DFT results

La₄FeSb₂S₁₀ (Pbcm); PBE+D3; unit cell volume (Z = 4) 1472 Å³
Ga8P6Se2S (C2221); HSE06 hybrid DFT; unit-cell volume (Z = 4) 1469 Å³; volume per atom 21.60 Å³
Zr₂RhGe (P2₁/m); HSEsol; unit cell volume 146.1 Å³; number of formula units Z 2; volume per atom 18.26 Å³
Nb₆WC₂As₅ (P3m1); PET-OMAD-S (machine-learned potential); unit cell volume (14 atoms) 211.4 Å³; volume per atom 15.10 Å³
CsPbF₂I (Pmmm); PBE+D3(BJ); unit cell volume (Z = 2) 314.1 Å³
Pt₂Ni₃B₂ (C2/m); PET-OMat-S (machine-learned potential); unit cell volume 149.7 Å³; number of atoms in the cell 14
PaHS₂ (R3m); r2SCAN+rVV10; unit cell volume (hexagonal axes, 12 atoms) 234.7 Å³; volume per atom 19.56 Å³
HfRu₂In (P4/mmm); optB88-vdW; conventional cell volume 67.62 Å³; number of formula units Z 1
BaHgIn3 (I-4m2); HISS; volume of the unit cell 293.1 Å³; number of formula units Z 2; volume per atom 29.31 Å³
LaNi₂Al₃ (P6/mmm); r2SCAN+rVV10; unit cell volume 100.2 Å³; number of formula units Z 1
VNbO₄ (Pmma); GGA-PBEsol; cell volume V (12 atoms) 211.0 Å³; volume per atom 17.58 Å³
Zn₃Cd (Pm3̄m); optB88-vdW; unit cell volume (4 atoms) 69.51 Å³
Zr₂S₃Te (P3m1); PBE+D3(BJ); volume of the unit cell (6 atoms) 139.9 Å³
LuCu₄Ga (Cmmm); r2SCAN meta-GGA; unit cell volume 174.8 Å³; number of atoms in the cell 12
TiAu₆Al₆ (Immm); GGA-PBEsol; volume of the unit cell (26 atoms) 445.2 Å³; volume per atom 17.12 Å³
Li3AsF6 (C2/m); r2SCAN meta-GGA; unit-cell volume (Z = 4) 466.4 Å³